Calculated properties

Compound; Symmetry; Theory; Result
U3Ru4Al12; P63/mmc; r²SCAN; "largest spin magnetic moment in an atom-centered sphere 2.20 μB; average spin splitting in the highest 1 eV of occupied states 0.018 eV; average spin splitting in the lowest 1 eV of unoccupied states 0.020 eV"
PbCu3V2O8Cl2; Ibam; r2SCAN+U; "largest spin magnetic moment in an atom-centered sphere 0.72 μB; energy of the lowest competing magnetic order relative to the lowest altermagnetic order -0.3 meV per magnetic atom"